Simulation summary

- Al6 Nb1 Ti1 in Cmme: LDA (VWN) density of states within about 0.4 eV of the Fermi energy 0.317 states/eV per atom
- Al1 As1 Ga1 N1 in Cm: HSE06 density of states within about 0.4 eV of the Fermi energy 0.037 states/eV per atom
- Mo2Se3Te in Cm: r²SCAN+D3(BJ) density of states within about 0.4 eV of the Fermi energy 0.247 states/eV per atom, energy relative to the ordered Pm structure 29.65 meV per atom
- Al2 Cu1 Ir2 Ni1 Zr2 in P4̄m2: r²SCAN+rVV10 density of states within about 0.4 eV of the Fermi energy 0.605 states/eV per atom
- Fe1 Os3 Ta12 in I4/mmm: PBEsol density of states within about 0.4 eV of the Fermi energy 0.574 states/eV per atom, spin polarisation near the Fermi level 10.57 %, largest single-site spin moment (m_max) 1.086 μB
- C3 Hf8 N4 in C2/m: r²SCAN+SOC density of states within about 0.4 eV of the Fermi energy 0.231 states/eV per atom
- Ta3B4 in Immm, Ca substituting for Ta (7-fold site), 1 in 15: r²SCAN+SOC density of states within about 0.4 eV of the Fermi energy 0.218 states/eV per atom
- Cu1 K2 N6 O12 Pb1 in Fmmm, neutral V_O defect, 44-atom cell: HSE06 density of states within about 0.4 eV of the Fermi energy 0.011 states/eV per atom, total spin magnetic moment of the cell 0.000 μB, largest single-site spin moment (m_max) 0.670 μB
- Ba3 Ge2 Te6 in I4/mmm: LDA density of states within about 0.4 eV of the Fermi energy 0.276 states/eV per atom
- Ag3ZnIn3 in P63/mmc, Ga substituting for Zn, 1 in 4: LDA density of states within about 0.4 eV of the Fermi energy 0.341 states/eV per atom
- ZrNi2Si2 in I4/mmm, Fe substituting for Si, 1 in 10: HSE06 (remark: doubtful: the cell isn't fully relaxed) density of states within about 0.4 eV of the Fermi energy 0.296 states/eV per atom, spin polarisation near the Fermi level -6.26 %, total spin magnetic moment of the cell 8.645 μB, largest single-site spin moment (m_max) 3.273 μB
- Ag1 Au5 Hf4 Pd2 in I4mm: PBEsol density of states within about 0.4 eV of the Fermi energy 0.328 states/eV per atom, Hf₂PdAu₃–Hf₂PdAg₃ mixing energy (P4mm endmembers as reference) -6.978 meV per atom
- Ni5Al6 in Immm: vdW-DF-cx density of states within about 0.4 eV of the Fermi energy 0.401 states/eV per atom
- Hf1 Mo1 N6 Zr4 in Pm, +1.2% uniaxial strain along [001]: HLE17 density of states within about 0.4 eV of the Fermi energy 0.358 states/eV per atom
- Ge4 V1 W1 in C2/m: PBEsol density of states within about 0.4 eV of the Fermi energy 0.363 states/eV per atom, frequency of the highest optical mode at Γ in the computed cell 279.9 cm-1
- O2 Pb1 in Pnma, Ga_Pb defect, 1 in 8: LDA density of states within about 0.4 eV of the Fermi energy 0.684 states/eV per atom
- Mo6 Ni1 Rh1 in Pm3̄: LDA density of states within about 0.4 eV of the Fermi energy 1.139 states/eV per atom, Mo₃Rh–Mo₃Ni mixing energy (Pm3̄n endmembers as reference) 6.923 meV per atom
- Co1 Fe5 in P4/mmm, neutral Fe_Co defect, 24-atom cell: WC density of states within about 0.4 eV of the Fermi energy 0.882 states/eV per atom, spin polarisation near the Fermi level 21.27 %, total spin magnetic moment of the cell 52.05 μB, largest single-site spin moment (m_max) 2.464 μB
- Ir1 Sn2 in Fm3̄m, Ag_Sn defect, 1 in 16: PBEsol density of states within about 0.4 eV of the Fermi energy 0.482 states/eV per atom
- Nb1 Se2 in P6₃/mmc, -1.5% uniaxial strain along [1-100]: MVS density of states within about 0.4 eV of the Fermi energy 0.588 states/eV per atom
- AlB2-type ScB₂, Pb_Sc defect, 12.5% Pb: HSE06 density of states within about 0.4 eV of the Fermi energy 0.257 states/eV per atom
- C6H12AgN2O8 in P-1, -2.4% biaxial strain in the (001) plane: r²SCAN+D3(BJ) density of states within about 0.4 eV of the Fermi energy 0.097 states/eV per atom, strain-induced change in total energy 1.002 meV per atom, average of the two in-plane principal stresses (tension taken as positive) -0.753 GPa
- In1 Se2 Y1 in Cmme, on the lattice of InYS2: PBEsol density of states within about 0.4 eV of the Fermi energy 0.274 states/eV per atom
- Mg1 Mo2 O4 in Fd3̄m, at 12 GPa: MS-PBEl density of states within about 0.4 eV of the Fermi energy 0.435 states/eV per atom